Computed values

When Y2BC2 in #139 is calculated with r²SCAN, the average QTAIM charge of Y is 1.78 e, the average QTAIM charge of B is 1.42 e and the average QTAIM charge of C is -2.49 e.
We ran r²SCAN on AlFeCo2 in #225 and found that its average QTAIM charge of Co is -1.09 e, its average QTAIM charge of Fe is 0.24 e and its average QTAIM charge of Al is 1.95 e.
When K2V3O8 in P4bm is calculated with r²SCAN+U, the average QTAIM charge of K is 0.89 e, the average QTAIM charge of V is 2.22 e and the average QTAIM charge of O is -1.06 e.
When KTlPaCl6 in P-31c is calculated with r²SCAN+rVV10, the average QTAIM charge of K is 0.87 e, the average QTAIM charge of Tl is 0.80 e, the average QTAIM charge of Pa is 2.49 e and the average QTAIM charge of Cl is -0.69 e.
We ran r²SCAN on Mg2Pd2Au in Cmc21 and found that its average QTAIM charge of Mg is 1.59 e, its average QTAIM charge of Pd is -0.98 e and its average QTAIM charge of Au is -1.22 e.
When Ag4Mg3 in #148 is calculated with r²SCAN, the average QTAIM charge of Mg is 1.56 e and the average QTAIM charge of Ag is -1.17 e.
When SrNp2N4 in Cmcm is calculated with r²SCAN, the average QTAIM charge of Sr is 1.51 e, the average QTAIM charge of Np is 2.22 e and the average QTAIM charge of N is -1.49 e.
We ran r²SCAN on Pt7ZrGe2 in #139 and found that its average QTAIM charge of Zr is 1.99 e, its average QTAIM charge of Pt is -0.52 e and its average QTAIM charge of Ge is 0.81 e.
We ran r²SCAN on Pt4Hf3Sc in #6 and found that its average QTAIM charge of Sc is 1.67 e, its average QTAIM charge of Hf is 1.83 e and its average QTAIM charge of Pt is -1.79 e.
When Ca3YCo8P8 in P4/mmm is calculated with r²SCAN, the average QTAIM charge of Ca is 1.37 e, the average QTAIM charge of Y is 1.72 e, the average QTAIM charge of Co is 0.04 e and the average QTAIM charge of P is -0.77 e.
When RbKPtC2 in P3m1 is calculated with r²SCAN, the average QTAIM charge of Rb is 0.79 e, the average QTAIM charge of K is 0.81 e, the average QTAIM charge of Pt is -0.38 e and the average QTAIM charge of C is -0.61 e.
When PbTcO4Cl in Pmn21 is calculated with r²SCAN, the average QTAIM charge of Pb is 1.51 e, the average QTAIM charge of Tc is 2.63 e, the average QTAIM charge of O is -0.86 e and the average QTAIM charge of Cl is -0.68 e.